First-principles data

Q: What does r²SCAN+rVV10 give for a (001) slab of CsGa6Sb7 (P21)?
A: The surface energy σ is 0.24 J/m^2.

Q: What does SOGGA give for a (100) slab of BaSr8Ca4 (I4/m) (14.8 Å thick film) (remark: doubtful: it includes the strain energy of another functional's geometry)?
A: The surface energy σ is 0.48 J/m^2.

Task: estimate the DFT-r2SCAN result for the (105) surface of Na7SrMgPd (P4mm).
Answer: surface energy σ 0.30 J/m^2

Task: estimate the DFT-r2SCAN result for a (110) slab of PbCu5Pt2O12 (Pn-3).
Answer: surface energy σ 1.18 J/m^2

Q: What does DFT-r2SCAN give for the (001) surface of Cu5Au (Cmmm)?
A: The surface energy σ is 1.57 J/m^2.

Task: estimate the DFT-r2SCAN result for a (101) slab of Hf2Pd2InBi (I-42d) (top layer a half layer of Pd, then HfBi, Pd and HfIn).
Answer: surface energy σ 1.52 J/m^2

Q: What does DFT-r2SCAN give for the (21-34) surface of Sc6AsO12 (R-3) (ending in ScO3 over Sc4AsO6)?
A: The surface energy σ is 0.96 J/m^2.

Task: estimate the DFT-PBEsol result for a (11-20) slab of CsScS2 (R3m) (13.4 Å thick film).
Answer: surface energy σ 0.42 J/m^2

Q: What does r²SCAN+rVV10 give for a (110) slab of HgCd2 (I4/mmm)?
A: The surface energy σ is 0.52 J/m^2.

Task: estimate the DFT-r2SCAN result for a (01-12) slab of huntite-type YGa3(BO3)4.
Answer: surface energy σ 1.47 J/m^2

Q: What does DFT-r2SCAN give for a (010) slab of TiMn8Ni9Al18 (C2/m)?
A: The surface energy σ is 1.75 J/m^2.

Q: What does DFT-r2SCAN give for a (103) slab of Fe5BeB2 (I4/mcm)?
A: The surface energy σ is 2.87 J/m^2.

Q: What does DFT-r2SCAN give for the (131) surface of BaV2O6 (C222)?
A: The surface energy σ is 0.59 J/m^2.

Q: What does DFT-r2SCAN give for the (11-20) surface of CsLaSTe (R3m) (8.9 Å film)?
A: The surface energy σ is 0.44 J/m^2.

Q: What does DFT-r2SCAN give for a (010) slab of Al2Se3 (Cc) (top layer AlSe3, then Al)?
A: The surface energy σ is 0.43 J/m^2.

Q: What does DFT-r2SCAN give for a (10-11) slab of Zr3NiRuRhIn3 (P-6) (spin-restricted)?
A: The surface energy σ is 1.62 J/m^2.

Task: estimate the DFT-r2SCAN result for a (110) slab of Sr3BiN (Pm-3m) (remark: may be polar).
Answer: surface energy σ 1.26 J/m^2

Task: estimate the r²SCAN+rVV10 result for a (213) slab of Cu2CdSnS4 (I-4) (remark: may be polar).
Answer: surface energy σ 0.66 J/m^2

Q: What does DFT-r2SCAN give for the (121) surface of SrTcO3 (Pnma)?
A: The surface energy σ is 1.48 J/m^2.

Q: What does DFT-r2SCAN give for the (100) surface of tetragonal SrTiO3 (I4/mcm) (ending in O over SrTiO)?
A: The surface energy σ is 1.23 J/m^2.

Task: estimate the vdW-DF-cx result for a (001) slab of Nb2Se (P4/nmm).
Answer: surface energy σ 0.28 J/m^2

Task: estimate the DFT-PBEsol result for the (001) surface of CdGa2GeO6 (C2/c) (7.9 Å film).
Answer: surface energy σ 1.20 J/m^2

Q: What does r²SCAN+rVV10 give for a (010) slab of Ba6Bi3O (Cmc21) (top layer 2 Ba, then Ba and 2 Bi)?
A: The surface energy σ is 0.59 J/m^2.

Task: estimate the DFT-r2SCAN result for a (111) slab of MnAl3 (P42/mnm).
Answer: surface energy σ 1.52 J/m^2

Q: What does DFT-r2SCAN give for the (011) surface of ScFe6Ga6 (Immm)?
A: The surface energy σ is 1.90 J/m^2.

Q: What does DFT-r2SCAN give for a (101) slab of Cs2LiBiO3 (Pnma)?
A: The surface energy σ is 0.14 J/m^2.

Q: What does DFT-r2SCAN give for a (201) slab of SrPtZn (Pnma)?
A: The surface energy σ is 0.85 J/m^2.

Q: What does SCAN+rVV10 give for the (100) surface of Ca2PtAu (P21/m) (10.8 Å film) (remark: doubtful: it includes the strain energy of another functional's geometry)?
A: The surface energy σ is 0.73 J/m^2.

Q: What does DFT-r2SCAN give for the (0001) surface of Y2Pd6B (R-3m)?
A: The surface energy σ is 1.36 J/m^2.

Task: estimate the r²SCAN+rVV10 result for a (100) slab of C10H18O4Sn2 (P-1) (top layer H (out of H3C2O2), then H2C (out of H3C), H, C, Sn, 2 H, H (out of H3C), H4O, C, H3C, H2C2O2 (out of H3C2O2) and C).
Answer: surface energy σ 0.21 J/m^2

Task: estimate the DFT-r2SCAN result for the (100) surface of TaRuP (Pnma) (ending in P over Ru).
Answer: surface energy σ 2.51 J/m^2

Task: estimate the DFT-r2SCAN result for a (11-20) slab of SnGeTe2 (R3m).
Answer: surface energy σ 0.35 J/m^2